Ag₃NbS₃Te in R3m, #160, fixed Ag₃VS₃Te cell | HSE06 | calculated bandgap: 2.28 eV
Pa₂CrSi₂ in C2/m, #12 | r2SCAN | ρ: 9.74 g/cm3 | energy relative to the most stable decomposition products: -20 meV/atom | crystal binding energy relative to isolated atoms: 5.54 eV atom⁻¹ | DOS(EF): 0.99 per eV per atom
Sc₂ZrNi₄Si₄ in Immm, #71, Pb atom occupying a Si lattice site (6-fold site), site fraction 1/16 | HSE12s | DOS near EF (about ±0.4 eV): 0.396 states/eV per atom
TiRhZnIn in F-43m | r2SCAN | 5s orbital population per In atom (occupied states): 1.2 | mean energy of the filled indium 5s states measured from the Fermi level: -6.88 eV | 5p orbital population per In atom (occupied states): 2.9 | mean energy of the filled indium 5p states measured from the Fermi level: -3.36 eV
BaYMg2 in P4/mmm | r2SCAN | width of the hyperbolic frequency range: 0.00 eV | avg. Im ε_inter for λ from 800 to 2500 nm: 29
BaZnSn₂ in Cmcm, #63, (010) slab, terminated by half a plane of Ba, with Sn beneath | r2SCAN | work function φ: 2.57 eV
Zr₂SSe₃ in Cm, #8 | rVV10 (remark: doubtful: it relaxed to a cell whose proportions differ from the given one's by over 8%; without LO-TO splitting) | highest Γ-point phonon frequency: 240 1/cm
CaSn₂Se₄ in Cmcm, #63 | r2SCAN+rVV10 | electric field gradient Vzz at Ca: 2.61 ×10²¹ V/m² | asymmetry parameter of the electric field gradient at Ca: 0.38 | size of the Ca NMR quadrupolar coupling CQ: 2.57 MHz | highest pure quadrupole resonance frequency of calcium: 0.543 MHz | electric field gradient Vzz at Sn: -3.18 ×10²¹ V/m² | asymmetry parameter of the electric field gradient at Sn: 0.39
W₂Cr₃Fe in Amm2, #38 | MACE-MPA-0 (machine-learned potential) | enthalpy of formation: 0.14 eV atom⁻¹
orthorhombic indium vanadate, Mg atom occupying an In lattice site | r2SCAN with HSE06 band edges | 300 K emission peak width (FWHM) for capture of a CBM electron by the 0 charge state: 0.60 eV
Ba₂Zr₇O₁₆ in R3̄, #148, Al atom occupying a Zr lattice site, Wyckoff position 18f (0.0, 0.37, 0.88) | HSE06 | (-1/0) level relative to the valence band maximum: 1.01 eV | (-1/0) level's depth below the conduction band minimum: 4.41 eV
YBiCr2O8 in F222 | r2SCAN+U | calculated minimum direct energy gap: 0.30 eV
CaRh₂Ga₂B in P4/mmm, #123 | r2SCAN | R at λ = 450 nm: 43 % | R at λ = 550 nm: 38 % | R at λ = 633 nm: 43 % | R at λ = 650 nm: 46 %
Fe₆AlSi in P6̄m2, #187 | PET-OMat-S (machine-learned potential) | C44: 43.20 GPa | VRH Poisson's ratio: 0.334 | polycrystalline longitudinal sound velocity: 5.725 km/s | transverse wave speed cT in a polycrystalline solid: 2.855 km/s | θD from the mean sound velocity: 420.4 K
Rh₂NbIn in I4/mmm, #139 | r2SCAN | real part of the dielectric function at 633 nm: 16 | ε″(633 nm): 26
CaLaSe₂ in P4/mmm, #123 | SevenNet-0 (machine-learned potential) | compression modulus: 56 GPa
YPt₆Ga in P4/mmm, #123 | r2SCAN | enthalpy of formation: -0.75 eV atom⁻¹
BaFeP₂O₇ in P2₁/c, #14 | r2SCAN+U | compression modulus: 65 GPa
CaLa₂Ag₉ in R3̄m, #166 | r2SCAN | electric field gradient Vzz at Ca: 1.97 ×10²¹ V/m² | asymmetry parameter of the electric field gradient at Ca: 0.00 | size of the Ca NMR quadrupolar coupling CQ: 1.95 MHz | highest pure quadrupole resonance frequency of calcium: 0.417 MHz | electric field gradient Vzz at La: -4.79 ×10²¹ V/m² | asymmetry parameter of the electric field gradient at La: 0.00
YMgGa₃ in I4̄m2, #119 | r2SCAN | reflectance dip wavelength: 460 nm | reflectivity at the bottom of the spectral dip: 52 %
LiY₂IrO₆ in P2₁/c, #14 | r2SCAN | CBM effective mass: 6.60 m0
Ga₃AlAs₂Sb₂ in Pmm2, #25 | PET-OMAD-S (machine-learned potential) | lowest zone-center optical phonon frequency (negative if imaginary): 52.67 1/cm
Rh₃Zn₂Sn in P3̄m1, #164 | r2SCAN | ρa(300 K): 4.2 μΩ·cm | ρc(300 K): 6.0 μΩ·cm
Cu₂ZnO₃ in Pmmn, #59 | r2SCAN | u_rms(O) along a at 298 K: 0.076 Å | √⟨u_b²⟩ of O at 298 K: 0.088 Å | r.m.s. amplitude of thermal vibration of O along the c-axis at T = 298 K: 0.109 Å